With r2SCAN+rVV10 shifted to the HSE06 gap, we obtain for Ba₂GdGaS₅ (barium gadolinium gallium sulfide) [P1̄] an absorption threshold for vertical transitions at α = 1 μm⁻¹ of 3.70 eV, a calculated offset of the absorption onset above the band gap of 0.73 eV, an absorption threshold for vertical transitions at α = 10 μm⁻¹ of 4.05 eV, an absorption coefficient at 589 nm from direct transitions of 0.00 per μm and an ideal PCE at 0.5 μm absorber thickness (direct transitions only) of 0.7 %.

Calculations on Tl₂HfCl₄F₂ [C2/m] with r2SCAN+rVV10 shifted to the HSE06 gap yield an absorption threshold for vertical transitions at α = 1 μm⁻¹ of 5.23 eV, a calculated offset of the absorption onset above the band gap of 0.27 eV, an absorption threshold for vertical transitions at α = 10 μm⁻¹ of 5.27 eV, an absorption coefficient at 589 nm from direct transitions of 0.00 per μm and an ideal PCE at 0.5 μm absorber thickness (direct transitions only) of 0.0 %.

With r2SCAN+rVV10 shifted to the HSE06 gap, we obtain for CsSeCN [Pnma] an absorption threshold for vertical transitions at α = 1 μm⁻¹ of 4.94 eV, a calculated offset of the absorption onset above the band gap of 0.01 eV, an absorption threshold for vertical transitions at α = 10 μm⁻¹ of 4.99 eV, an absorption coefficient at 589 nm from direct transitions of 0.00 per μm and an ideal PCE at 0.5 μm absorber thickness (direct transitions only) of 0.0 %.

Calculations on Na₂Ti(BO₃)₂ [C2/m] with r2SCAN shifted to the HSE06 gap yield an absorption threshold for vertical transitions at α = 1 μm⁻¹ of 4.54 eV, a calculated offset of the absorption onset above the band gap of 0.43 eV, an absorption threshold for vertical transitions at α = 10 μm⁻¹ of 4.71 eV, an absorption coefficient at 589 nm from direct transitions of 0.00 per μm and an ideal PCE at 0.5 μm absorber thickness (direct transitions only) of 0.0 %.

With r2SCAN shifted to the HSE06 gap, we obtain for K₃LuSi₂O₇ [P6₃/mmc] an absorption threshold for vertical transitions at α = 1 μm⁻¹ of 6.05 eV, a calculated offset of the absorption onset above the band gap of 0.84 eV, an absorption threshold for vertical transitions at α = 10 μm⁻¹ of 7.93 eV, an absorption coefficient at 589 nm from direct transitions of 0.00 per μm and an ideal PCE at 0.5 μm absorber thickness (direct transitions only) of 0.0 %.

With r2SCAN shifted to the HSE06 gap, we obtain for BiTa₇O₁₉ (bismuth tantalum oxide) [P6̄c2] an absorption threshold for vertical transitions at α = 1 μm⁻¹ of 4.54 eV, a calculated offset of the absorption onset above the band gap of 0.08 eV, an absorption threshold for vertical transitions at α = 10 μm⁻¹ of 4.75 eV, an absorption coefficient at 589 nm from direct transitions of 0.00 per μm and an ideal PCE at 0.5 μm absorber thickness (direct transitions only) of 0.0 %.

Calculations on Ac₂CrO₆ (actinium chromium oxide) [C2/c] with r2SCAN shifted to the HSE06 gap yield an absorption threshold for vertical transitions at α = 1 μm⁻¹ of 3.16 eV, a calculated offset of the absorption onset above the band gap of 0.09 eV, an absorption threshold for vertical transitions at α = 10 μm⁻¹ of 3.35 eV, an absorption coefficient at 589 nm from direct transitions of 0.00 per μm and an ideal PCE at 0.5 μm absorber thickness (direct transitions only) of 3.0 %.

With r2SCAN shifted to the HSE06 gap, we obtain for NaCu3F7 [C2/c] an absorption threshold for vertical transitions at α = 1 μm⁻¹ of 4.89 eV, a calculated offset of the absorption onset above the band gap of 0.08 eV, an absorption threshold for vertical transitions at α = 10 μm⁻¹ of 5.05 eV, an absorption coefficient at 589 nm from direct transitions of 0.00 per μm and an ideal PCE at 0.5 μm absorber thickness (direct transitions only) of 0.0 %.